Computed values

## Rb4NaLu3Ta2O12 (P222_1)
r2SCANh results
theoretical minimum direct band gap: 4.95 eV
density ρ: 6.51 g/cm³
decomposition energy ΔEd (compound minus competing phases): 41 meV/atom

## SrMgAgGe2 (I-4m2)
DFT (r2SCAN) results
magnitude of CQ(Mg): 4.00 MHz
highest ν_NQR(Mg): 1.20 MHz
Vzz(Ag): -3.36 ×10²¹ V/m²
EFG asymmetry parameter η at the Ag site: 0.00
Vzz(Ge): -7.31 ×10²¹ V/m²
EFG asymmetry parameter η at the Ge site: 0.63

## Cu3Co4ZrO12 (Immm)
r2SCAN+U results
Cu–O nearest-neighbor distance: 1.86 angstrom
Co–O nearest-neighbor distance: 1.87 angstrom
Zr–O nearest-neighbor distance: 2.37 angstrom

## Cr2AlC(0001) (P6_3/mmc) on top of TaN(100) (Fm-3m)
r2SCAN+rVV10 results
ideal work of separation: 3.95 J m-2
shortest interatomic distance across the interface: 2.18 angstrom
contact potential difference Φ(Cr2AlC) − Φ(TaN): 1.69 eV

## Al(110) (Fm-3m) on top of ZrTe2(0001) (P-3m1)
r2SCAN+rVV10 results
ideal work of separation: 0.588 J m-2
shortest interatomic distance across the interface: 2.77 angstrom
contact potential difference Φ(Al) − Φ(ZrTe2): -0.888 eV

## ScZr2Co (P4mm)
DFT (r2SCAN) results
atomic volume: 20.1 A^3/atom

## ZnScInTe3 (P2_1/m)
r2SCAN+rVV10 shifted to the HSE06 gap results
refractive index at 589 nm for light polarized at 14° to a: 3.92
refractive index at 589 nm at 33° to the c axis: 4.14
b-axis refractive index at 589 nm: 4.67

## chrysene (C18H12)
r2SCAN+rVV10 results
CBM effective mass: 1.60 m_e

## CaY2VO6 (P1)
r2SCAN+U results
bulk modulus: 135 GPa

## VAgGa (P4/nmm)
DFT (r2SCAN) results
Vzz(V): 3.27 ×10²¹ V/m²
EFG asymmetry parameter η at the V site: 0.00
magnitude of CQ(V): 4.12 MHz
highest ν_NQR(V): 0.882 MHz
Vzz(Ag): -4.07 ×10²¹ V/m²
EFG asymmetry parameter η at the Ag site: 0.00

## C8H8Cl2CuN4O8 (C2/c)
r2SCAN+rVV10 results
3d-projected electron count per Cu site in the occupied bands: 9.3
barycentre of the filled part of the Cu 3d band referenced to the valence band edge Ev: -2.06 eV
2p-projected electron count per C site in the occupied bands: 2.6
barycentre of the filled part of the C 2p band referenced to the valence band edge Ev: -5.37 eV
2p-projected electron count per O site in the occupied bands: 4.7
barycentre of the filled part of the O 2p band referenced to the valence band edge Ev: -3.26 eV

## CrIrO5 (C2), double counting: following, bands: pbesol, kelvin: 600
PBEsol+DMFT at 600 K, paramagnetic results
theoretical paramagnetic-phase band gap from dynamical mean-field theory: 0.0 eV
m*/m_band (DMFT): 1.27
DMFT Sommerfeld coefficient per mole of formula units: 11.2 mJ/(mol K²)
DMFT persistent local moment: 0.50 μ_B
instantaneous local moment (DFT+DMFT): 1.9 μ_B

## Er2ZnS4 (Pnma)
DFT (r2SCAN) results
shear modulus: 32.2 GPa
E: 84.2 GPa
ν: 0.31
density ρ: 5.37 g/cm³
bulk modulus B: 73.7 GPa
universal anisotropy factor AU: 0.03

## Sr2CoO2Cl2 (I4/mmm), at T = 600 K
r2SCAN+U results
cutoff frequency for 50% of the phonon heat transport: 74 cm-1
cutoff frequency for 90% of the phonon heat transport: 281 cm-1

## Cs4AgI3 (Cmmm)
r2SCAN+rVV10 shifted to the HSE06 gap results
n (E ∥ a, λ = 589 nm): 1.97
b-axis refractive index at 589 nm: 1.96
real part of the refractive index for E ∥ c at 589 nm: 2.03

## Ca3Ru2Zn9 (Immm)
DFT (r2SCAN) results
Vzz(Ru): 1.36 ×10²¹ V/m²
EFG asymmetry parameter η at the Ru site: 0.24
magnitude of CQ(Ru): 15.2 MHz
highest ν_NQR(Ru): 4.50 MHz

## Zr3Rh2PdZn2Al (Amm2)
DFT (r2SCAN) results
plasma frequency ωp: 3.40 eV
root-mean-square Fermi velocity: 3.12 ×10⁵ m/s
ρ0λ product: 14.9 ×10⁻¹⁶ Ω m²
smallest intraband plasma frequency: 2.81 eV
maximum Drude plasma frequency: 4.31 eV
ρ × λ (best axis): 10.2 ×10⁻¹⁶ Ω m²

## Cu2NiGeTe4 (I-42m)
r2SCAN+rVV10 results
atomic volume: 25.4 A^3/atom

## CaNi4Ir2 (I4/mmm)
DFT (r2SCAN) results
bulk modulus: 185 GPa

## TiSnPtS6 (P-31c)
hybrid DFT (HSE06) results
theoretical Eg (direct): 1.720 eV

## CoSnBr6 (C2/c)
hybrid DFT (HSE06) results
magnitude of the largest Co magnetic moment within atomic spheres: 2.68 μ_B

## PtRh5Te12 (C2/m)
r2SCAN+rVV10 results
ρ × λ (worst axis): 70.1 ×10⁻¹⁶ Ω m²

## Na4HgI4 (I4/m)
r2SCAN+rVV10 results
5d-projected electron count per Hg site in the occupied bands: 10
barycentre of the filled part of the Hg 5d band referenced to the valence band edge Ev: -4.63 eV
5p-projected electron count per I site in the occupied bands: 5.7
barycentre of the filled part of the I 5p band referenced to the valence band edge Ev: -0.78 eV

## Ni2FeGeO6 (P1)
r2SCAN+U results
Vzz(Fe): 2.13 ×10²¹ V/m²
EFG asymmetry parameter η at the Fe site: 0.37
Vzz(Ge): 4.36 ×10²¹ V/m²
EFG asymmetry parameter η at the Ge site: 0.30
magnitude of CQ(Ge): 20.7 MHz
highest ν_NQR(Ge): 3.42 MHz